Computed values

Compound & Symmetry & System & Method & Remark & Result \\
\hline
ScAl3N4 & Cm & Mg on Al's site, site 2a at 0.24 0 0.9 & r2SCAN with HSE06 band edges & - & E$_{ZPL}$ (electron capture, initial charge 0) 3.93 eV; reorganisation energy λ for electron capture by a centre of charge 0 0.42 eV; mean phonon energy of the q → q − 1 electron-capture transition with q = 0 74 meV; lower limit of the Huang-Rhys parameter for electron capture at q = 0 5.7; classical barrier height E$_{b}$ for radiationless electron capture at defect charge 0 7.31 eV; peak emission energy E$_{em}$ for electron capture at charge 0 (if radiative) 3.51 eV \\
monoclinic La$_{8}$Al$_{2}$Ge & C2/m, #12 & - & DFT-r2SCAN & - & formation enthalpy -0.34 eV/atom \\
monoclinic RhPd$_{3}$Si$_{4}$ & Pm, #6 & - & DFT-r2SCAN & - & CIE L* 73; a* 1; CIE 1976 b* coordinate -2; colour coordinate C* (CIELAB) 2 \\
monoclinic Ca$_{2}$Ni$_{3}$O$_{8}$ (1 1 0) & C2/m, #12 & 5.0 Å thick & r2SCAN+rVV10 & - & E$_{vac}$ − E$_{CBM}$ 4.85 eV \\
monoclinic C$_{14}$H$_{12}$F$_{2}$MgO$_{6}$ & P2$_{1}$/c, #14 & - & DFT-HSE06 & - & calculated E$_{g}$ (1L) 4.74 eV \\
monoclinic Y$_{2}$NiZn & P2$_{1}$/m, #11 & - & DFT-r2SCAN & metallic, and in good metals electrons carry most of the heat & electron thermal conductivity k$_{e}$ at 300 K (WF law) 11 W/m-K; ratio of bulk to shear moduli (K/G) 3.66; longitudinal sound velocity 3.96 km/s; transverse speed of sound 1.77 km/s; mean acoustic wave velocity 2.00 km/s; θ$_{Debye}$ 214 K; lower limit of lattice thermal conductivity 0.54 W/m-K \\
monoclinic SrLaCuGaO$_{5}$ & Cm, #8 & - & r2SCAN+U & - & closest Ga–O contact distance 1.82 angstrom; closest Cu–O contact distance 1.93 angstrom; closest La–O contact distance 2.41 angstrom; closest Sr–O contact distance 2.50 angstrom \\
Hf3ZrSe7Te & P3m1 & neutral Hf vacancy (site 2 of 3), 36-atom cell, from the pure elements & MACE-MPA-0 (machine-learned potential) & doubtful: it includes the strain energy of another functional's geometry & formation energy 7.02 eV \\